Crystal  Symmetry  Functional  Result
ordered Sc0.6Al0.4N  C2/m  r2SCAN-L  volume of the unit cell 203.6 Å³; number of atoms in the cell 20
ordered Mg0.5Zn0.5PbAs2  I-4  PET-OMat-S (machine-learned potential)  volume of the unit cell (16 atoms) 463.2 Å³
AlB2-type ScB2  P6/mmm  PET-OMAD-S (machine-learned potential)  volume of the unit cell 29.48 Å³; number of atoms in the cell 3
NaMg3In4  P4/mmm  r2SCAN meta-GGA  volume of the unit cell (8 atoms) 188.2 Å³; volume per atom 23.53 Å³
SrCa2F6  Immm  r2SCAN+rVV10  volume of the unit cell (Z = 2) 254.3 Å³; volume per atom 14.13 Å³
intermetallic Pd4ZnAg2  Immm  DFT (PBEsol)  volume of the unit cell (14 atoms) 208.9 Å³
intermetallic W23Sn3Bi3  P4/nmm  r2SCAN+rVV10  volume of the unit cell (58 atoms) 1093 Å³
AsK4PZn  Cm  PET-OMat-S (machine-learned potential)  volume of the unit cell 507.5 Å³; number of formula units Z 2; volume per atom 36.25 Å³
ZrV2C2  Immm  DFT-LDA  volume of the unit cell 118.8 Å³; number of formula units Z 2
InB5P3Sb3  P3m1  r2SCAN-L  volume of the unit cell 206.5 Å³; number of formula units Z 1
AuGe2  Pnnm  r2SCAN meta-GGA  volume of the unit cell 119.2 Å³; number of formula units Z 2
half-Heusler PtSbSc  -  DFT-LDA  volume of the unit cell 244.5 Å³; number of formula units Z 4; volume per atom 20.37 Å³
Cd3ZnSTeSe2  Amm2  Stillinger-Weber (force field)  volume of the unit cell 431.5 Å³; number of formula units Z 2
lithium copper sulfide (Li5CuS3)  P4/nmm  r2SCAN meta-GGA  volume of the unit cell 269.6 Å³; number of atoms in the cell 18; volume per atom 14.98 Å³
intermetallic CoIr7  Fm-3m  r2SCAN meta-GGA  volume of the unit cell 446.4 Å³; number of atoms in the cell 32
Na2CdGe2S6  Cc  r2SCANh  volume of the unit cell 1069 Å³; number of atoms in the cell 44